First-principles data

At the r2SCAN level, triclinic Ba2V2O7 (barium divanadate) [P-1, No. 2] shows a strongest Raman line of 942 cm-1, a strongest Raman line percent of area of 15, a strongest Raman line efficiency of 180 ×10⁻⁹ per cm per sr, a total Raman efficiency of 1200 ×10⁻⁹ per cm per sr and a mean electronic permittivity of 3.67.
According to r2SCAN+rVV10 and r2SCAN, orthorhombic C8H20BNaO4 [P21212, No. 18] has a strongest Raman line of 2951 cm-1, a strongest Raman line percent of area of 19, a strongest Raman line efficiency of 70 ×10⁻⁹ per cm per sr, a total Raman efficiency of 360 ×10⁻⁹ per cm per sr and a mean electronic permittivity of 2.12.
At the r2SCAN level, orthorhombic InAgLa2S5 [Cmc21, No. 36] shows a strongest Raman line of 310 cm-1, a strongest Raman line percent of area of 22, a strongest Raman line efficiency of 1000 ×10⁻⁹ per cm per sr, a total Raman efficiency of 4700 ×10⁻⁹ per cm per sr and a mean electronic permittivity of 7.53.